DFT results

| crystal | space group | system | functional | remark | result | experiment |
|---|---|---|---|---|---|---|
| trigonal NiPt₂O₆ | P3̄1m | at 600 K | r2SCAN+U | metallic, and in good metals electrons carry most of the heat; the lattice part leaves out scattering by electrons, so may be too high | a-axis phonon thermal conductivity κph 12 W m-1 K-1; κph ∥ b 12 W m-1 K-1; lattice thermal conductivity along the c axis 5.0 W m-1 K-1 | - |
| monoclinic CuMg₄O₅ | C2/m | at 600 K | r2SCAN meta-GGA | - | a-axis phonon thermal conductivity κph 7.1 W m-1 K-1; κph ∥ b 8.5 W m-1 K-1; lattice thermal conductivity along the c axis 8.8 W m-1 K-1 | - |
| rhombohedral CaIn₂SnO₆ | R3 | at 300 K | r2SCAN meta-GGA | - | a-axis phonon thermal conductivity κph 11 W m-1 K-1; κph ∥ b 11 W m-1 K-1; lattice thermal conductivity along the c axis 9.8 W m-1 K-1 | - |
| orthorhombic AlCrS₃ | Cmc2₁ | at 600 K | r2SCAN+rVV10 | - | phonon thermal conductivity 10 W m-1 K-1; κL (isotopically pure) 10 W m-1 K-1; lattice thermal conductivity at a grain size of 100 nm 6.2 W m-1 K-1; thermal diffusivity of the lattice 4.9 mm²/s; CV per unit volume 2.06 MJ/(m³ K); Cv-weighted anharmonic phonon linewidth as % of frequency 1.4 | - |
| hexagonal CaPd₃In₂ | P6₃/mmc | at 300 K | r2SCAN meta-GGA | metallic, and in good metals electrons carry most of the heat; the lattice part leaves out scattering by electrons, so may be too high | a-axis phonon thermal conductivity κph 1.7 W m-1 K-1; κph ∥ b 1.7 W m-1 K-1; lattice thermal conductivity along the c axis 1.1 W m-1 K-1 | - |
| tetragonal SrMnGe | P4/nmm | at 600 K | r2SCAN+rVV10 | - | a-axis phonon thermal conductivity κph 3.6 W m-1 K-1; κph ∥ b 3.6 W m-1 K-1; lattice thermal conductivity along the c axis 2.0 W m-1 K-1 | - |
| monoclinic Zn₂Sn₂Sb₃As | C2 | at 600 K | r2SCAN+rVV10 | - | phonon thermal conductivity 4.9 W m-1 K-1; κL (isotopically pure) 5.0 W m-1 K-1; lattice thermal conductivity at a grain size of 100 nm 2.6 W m-1 K-1; thermal diffusivity of the lattice 3.5 mm²/s; CV per unit volume 1.39 MJ/(m³ K); Cv-weighted anharmonic phonon linewidth as % of frequency 2.8 | - |
| alpha-GeTe | R3m | at 300 K | r2SCAN+rVV10 | - | phonon thermal conductivity 4.0 W m-1 K-1; κL (isotopically pure) 4.1 W m-1 K-1; lattice thermal conductivity at a grain size of 100 nm 3.3 W m-1 K-1; thermal diffusivity of the lattice 2.7 mm²/s; CV per unit volume 1.49 MJ/(m³ K); Cv-weighted anharmonic phonon linewidth as % of frequency 1.5 | thermal conductivity = 3 W/(m K) (1e+21 carriers per cm³, 300 K, lattice part, pristine, p-type) |
| monoclinic GeSbP | Pm | at 300 K | r2SCAN+rVV10 | - | phonon thermal conductivity 11 W m-1 K-1; κL (isotopically pure) 11 W m-1 K-1; lattice thermal conductivity at a grain size of 100 nm 5.4 W m-1 K-1; thermal diffusivity of the lattice 7.2 mm²/s; CV per unit volume 1.49 MJ/(m³ K); Cv-weighted anharmonic phonon linewidth as % of frequency 0.52 | - |
| monoclinic Nb₂PtSe₂S₄ | C2/m | at 600 K | r2SCAN+rVV10 | metallic, and in good metals electrons carry most of the heat; the lattice part leaves out scattering by electrons, so may be too high | phonon thermal conductivity 6.8 W m-1 K-1; κL (isotopically pure) 6.9 W m-1 K-1; lattice thermal conductivity at a grain size of 100 nm 4.5 W m-1 K-1; thermal diffusivity of the lattice 3.4 mm²/s; CV per unit volume 1.98 MJ/(m³ K); Cv-weighted anharmonic phonon linewidth as % of frequency 1.8 | - |
| X2-Lu₂SiO₅ | C2/c | at 300 K | r2SCAN meta-GGA | - | a-axis phonon thermal conductivity κph 3.6 W m-1 K-1; κph ∥ b 3.7 W m-1 K-1; lattice thermal conductivity along the c axis 3.4 W m-1 K-1 | thermal conductivity = 5.3 W/(m K) (monoclinic C, single crystal) |
| La3YO6 | R-3 | at 600 K | r2SCAN meta-GGA | - | phonon thermal conductivity 3.7 W m-1 K-1; κL (isotopically pure) 3.7 W m-1 K-1; lattice thermal conductivity at a grain size of 100 nm 2.6 W m-1 K-1; thermal diffusivity of the lattice 1.6 mm²/s; CV per unit volume 2.27 MJ/(m³ K); Cv-weighted anharmonic phonon linewidth as % of frequency 5.0 | - |
| orthorhombic MgHg₂Te₃ | Cmc2₁ | at 300 K | r2SCAN+rVV10 | - | a-axis phonon thermal conductivity κph 0.35 W m-1 K-1; κph ∥ b 0.37 W m-1 K-1; lattice thermal conductivity along the c axis 0.50 W m-1 K-1 | - |
| MnSeO3 | P21/c | at 300 K | r2SCAN+U | - | a-axis phonon thermal conductivity κph 0.87 W m-1 K-1; κph ∥ b 0.82 W m-1 K-1; lattice thermal conductivity along the c axis 1.0 W m-1 K-1 | - |
| alpha-CoI₂ | P3̄m1 | at 300 K | r2SCAN+U+rVV10 | - | phonon thermal conductivity 2.2 W m-1 K-1; κL (isotopically pure) 2.2 W m-1 K-1; lattice thermal conductivity at a grain size of 100 nm 1.8 W m-1 K-1; thermal diffusivity of the lattice 1.7 mm²/s; CV per unit volume 1.29 MJ/(m³ K); Cv-weighted anharmonic phonon linewidth as % of frequency 3.7 | - |
| orthorhombic YBO₂Te | Cmc2₁ | at 300 K | r2SCAN meta-GGA | - | κph ∥ b 2.0 W m-1 K-1 | - |